First-principles data

Q: What does r2SCAN+rVV10 give for ScTe6Tl9 [I4/m]?
A: The electrons per atom (filled shells, Tl 6s) is 1.8, the band centre from the valence band top (filled shells, Tl 6s) is -5.21 eV, the electrons per atom (filled shells, Tl 6p) is 1.2, the electrons per atom (filled shells, Sc 3d) is 1.6, the band centre from the valence band top (filled shells, Sc 3d) is -2.16 eV and the electrons per atom (filled shells, Te 5s) is 1.7.

Task: estimate the r²SCAN result for Sr2MgCu2Zn [Ibam].
Answer: electrons per atom (filled shells, Cu 3d) 9.9, band centre from the Fermi level (filled shells, Cu 3d) -2.96 eV, electrons per atom (filled shells, Zn 3d) 10 and band centre from the Fermi level (filled shells, Zn 3d) -7.33 eV

Q: What does r²SCAN give for Y4InSnO [Cmcm]?
A: The electrons per atom (filled shells, Sn 5s) is 1.4, the band centre from the Fermi level (filled shells, Sn 5s) is -7.64 eV, the electrons per atom (filled shells, Sn 5p) is 3.3, the band centre from the Fermi level (filled shells, Sn 5p) is -2.19 eV, the electrons per atom (filled shells, O 2p) is 4.9 and the band centre from the Fermi level (filled shells, O 2p) is -6.08 eV.

Q: What does r2SCAN+rVV10 give for tin(II) tetrachloroaluminate [C2/c]?
A: The electrons per atom (filled shells, Al 3p) is 1.4, the electrons per atom (filled shells, Sn 5s) is 2.0, the band centre from the valence band top (filled shells, Sn 5s) is -4.06 eV, the electrons per atom (filled shells, Sn 5p) is 1.2, the electrons per atom (filled shells, Cl 3p) is 5.4 and the band centre from the valence band top (filled shells, Cl 3p) is -1.97 eV.

Task: estimate the r2SCAN+U result for CoNa2O8SrV2 [P21/c].
Answer: electrons per atom (filled shells, Co 3d) 7.1, band centre from the valence band top (filled shells, Co 3d) -2.42 eV, electrons per atom (filled shells, V 3d) 3.0, band centre from the valence band top (filled shells, V 3d) -3.64 eV, electrons per atom (filled shells, O 2p) 5.0 and band centre from the valence band top (filled shells, O 2p) -2.66 eV

Task: estimate the r2SCAN+rVV10 result for AgCdCl5Cs2 [Cmc21].
Answer: electrons per atom (filled shells, Cl 3p) 5.7 and band centre from the valence band top (filled shells, Cl 3p) -2.23 eV

Task: estimate the r2SCAN+rVV10 result for C8H8INO4S [P-1].
Answer: electrons per atom (filled shells, C 2p) 2.7, band centre from the valence band top (filled shells, C 2p) -4.78 eV, electrons per atom (filled shells, H 1s) 0.6, band centre from the valence band top (filled shells, H 1s) -5.88 eV, electrons per atom (filled shells, O 2p) 4.7 and band centre from the valence band top (filled shells, O 2p) -3.81 eV

Task: estimate the r2SCAN+U result for MgNi2Fe3Sb(PO4)6 [P1].
Answer: electrons per atom (filled shells, Ni 3d) 8.2, band centre from the valence band top (filled shells, Ni 3d) -5.07 eV, electrons per atom (filled shells, Fe 3d) 6.0, band centre from the valence band top (filled shells, Fe 3d) -4.60 eV, electrons per atom (filled shells, Sb 5s) 0.7 and band centre from the valence band top (filled shells, Sb 5s) -12.36 eV

Q: What does r2SCAN+rVV10 give for AgKNaSb [P21/m]?
A: The electrons per atom (filled shells, K 3p) is 6.0, the band centre from the valence band top (filled shells, K 3p) is -14.50 eV, the electrons per atom (filled shells, Ag 4d) is 9.9, the band centre from the valence band top (filled shells, Ag 4d) is -4.10 eV, the electrons per atom (filled shells, Sb 5s) is 1.7 and the band centre from the valence band top (filled shells, Sb 5s) is -8.30 eV.

Task: estimate the r2SCAN+U result for NiO12Pu3Rb2 [P-1].
Answer: electrons per atom (filled shells, Rb 4p) 6.0, band centre from the valence band top (filled shells, Rb 4p) -9.76 eV, electrons per atom (filled shells, Ni 3d) 8.1, band centre from the valence band top (filled shells, Ni 3d) -3.01 eV, electrons per atom (filled shells, Pu 6d) 1.6 and band centre from the valence band top (filled shells, Pu 6d) -3.75 eV

Q: What does r²SCAN give for CuGa4Rh3Sr2 [P-4m2]?
A: The electrons per atom (filled shells, Ga 4p) is 2.2 and the band centre from the Fermi level (filled shells, Ga 4p) is -2.81 eV.

Q: What does r²SCAN give for Fe4ZnGa11 [P2/m]?
A: The electrons per atom (filled shells, Fe 3d) is 7.0, the band centre from the valence band top (filled shells, Fe 3d) is -1.92 eV, the electrons per atom (filled shells, Zn 3d) is 9.9, the band centre from the valence band top (filled shells, Zn 3d) is -7.47 eV, the electrons per atom (filled shells, Ga 4s) is 1.2 and the band centre from the valence band top (filled shells, Ga 4s) is -6.28 eV.